DFT results

Task: estimate the r2SCAN with spin–orbit coupling result for valence-band holes in hexagonal BaH2.
Answer: S (300 K, doping 1e+18 cm⁻³) 448 uV/K, S (300 K, doping 1e+19 cm⁻³) 253 uV/K, S (300 K, doping 1e+20 cm⁻³) 84 uV/K and S (300 K, doping 1e+21 cm⁻³) 27 uV/K

Task: estimate the r2SCAN with spin–orbit coupling result for valence-band holes in CsSi(P2O7)F (P21, No. 4) (remark: The holes are so heavy that they may hop rather than move in bands, which the calculation assumes).
Answer: S (300 K, doping 1e+18 cm⁻³) 750 uV/K, S (300 K, doping 1e+19 cm⁻³) 552 uV/K, S (300 K, doping 1e+20 cm⁻³) 354 uV/K and S (300 K, doping 1e+21 cm⁻³) 158 uV/K

Q: What does HSE06 with spin–orbit coupling give for valence-band holes in Ag3Sc3TiS8 (R-3m, No. 166)?
A: The S (300 K, doping 1e+18 cm⁻³) is 514 uV/K, the S (300 K, doping 1e+19 cm⁻³) is 328 uV/K, the S (300 K, doping 1e+20 cm⁻³) is 191 uV/K and the S (300 K, doping 1e+21 cm⁻³) is 73 uV/K.

Task: estimate the HSE06 with spin–orbit coupling result for valence-band holes in CsBF4 (Pnma, No. 62) (remark: The holes are so heavy that they may hop rather than move in bands, which the calculation assumes).
Answer: S (300 K, doping 1e+18 cm⁻³) 810 uV/K, S (300 K, doping 1e+19 cm⁻³) 611 uV/K, S (300 K, doping 1e+20 cm⁻³) 413 uV/K and S (300 K, doping 1e+21 cm⁻³) 217 uV/K

Task: estimate the HSE06 with spin–orbit coupling result for valence-band holes in PbSe2 (I4/mcm, No. 140).
Answer: S (300 K, doping 1e+18 cm⁻³) -39 uV/K, S (300 K, doping 1e+19 cm⁻³) 8 uV/K, S (300 K, doping 1e+20 cm⁻³) 76 uV/K and S (300 K, doping 1e+21 cm⁻³) 24 uV/K

Q: What does HSE06 with spin–orbit coupling give for valence-band holes in Sr2ScO3F (P4/nmm, No. 129)?
A: The S (300 K, doping 1e+18 cm⁻³) is 619 uV/K, the S (300 K, doping 1e+19 cm⁻³) is 421 uV/K, the S (300 K, doping 1e+20 cm⁻³) is 222 uV/K and the S (300 K, doping 1e+21 cm⁻³) is 49 uV/K.

Q: What does HSE06 with spin–orbit coupling give for holes in MgGaAlS4 (I-4)?
A: The S (300 K, doping 1e+18 cm⁻³) is 797 uV/K, the S (300 K, doping 1e+19 cm⁻³) is 599 uV/K, the S (300 K, doping 1e+20 cm⁻³) is 401 uV/K and the S (300 K, doping 1e+21 cm⁻³) is 203 uV/K.

Q: What does r2SCAN with spin–orbit coupling give for valence-band holes in Cu2HgGeTe2Se2 (C2, No. 5) (remark: The undoped crystal's own electrons and holes change the coefficient by 10 μV/K or more up to 10¹⁹ per cm³ at 300 K, up to 10²⁰ at 600 K and up to 10²⁰ at 900 K, and the second set's often at heavier doping and lower temperature too. Those values, of which some even have their sign reversed, hang on the overlap, and on giving electrons and holes the same relaxation time. r2SCAN can close a real gap. HSE06 gives these bands a gap of 0.34 eV)?
A: The S (300 K, doping 1e+18 cm⁻³) is -51 uV/K, the S (300 K, doping 1e+19 cm⁻³) is 18 uV/K, the S (300 K, doping 1e+20 cm⁻³) is 96 uV/K and the S (300 K, doping 1e+21 cm⁻³) is 47 uV/K.

Q: What does r2SCAN with spin–orbit coupling give for valence-band holes in BaMo3O10 (P21/c, No. 14) (remark: The holes are so heavy that they may hop rather than move in bands, which the calculation assumes)?
A: The S (300 K, doping 1e+18 cm⁻³) is 743 uV/K, the S (300 K, doping 1e+19 cm⁻³) is 545 uV/K, the S (300 K, doping 1e+20 cm⁻³) is 347 uV/K and the S (300 K, doping 1e+21 cm⁻³) is 152 uV/K.

Q: What does r2SCAN with spin–orbit coupling give for valence-band holes in Ag2CuAsS4 (I-4, No. 82) (remark: The undoped crystal's own electrons and holes change the coefficient by 10 μV/K or more up to 10¹⁸ per cm³ at 600 K and up to 10¹⁹ at 900 K, and the second set's often at heavier doping and lower temperature too. Those values, of which some even have their sign reversed, hang on the gap, and on giving electrons and holes the same relaxation time. r2SCAN usually makes a gap too narrow. HSE06 gives these bands a gap of 1.34 eV)?
A: The S (300 K, doping 1e+18 cm⁻³) is 636 uV/K, the S (300 K, doping 1e+19 cm⁻³) is 439 uV/K, the S (300 K, doping 1e+20 cm⁻³) is 250 uV/K and the S (300 K, doping 1e+21 cm⁻³) is 98 uV/K.

Task: estimate the HSE06 with spin–orbit coupling result for electron transport in SrCuP (P63/mmc, No. 194).
Answer: S (300 K, doping 1e+18 cm⁻³) -543 uV/K, S (300 K, doping 1e+19 cm⁻³) -348 uV/K, S (300 K, doping 1e+20 cm⁻³) -163 uV/K and S (300 K, doping 1e+21 cm⁻³) -47 uV/K

Task: estimate the HSE06 with spin–orbit coupling result for holes in SrZrN2 (R-3m).
Answer: S (300 K, doping 1e+18 cm⁻³) 459 uV/K, S (300 K, doping 1e+19 cm⁻³) 271 uV/K, S (300 K, doping 1e+20 cm⁻³) 117 uV/K and S (300 K, doping 1e+21 cm⁻³) 43 uV/K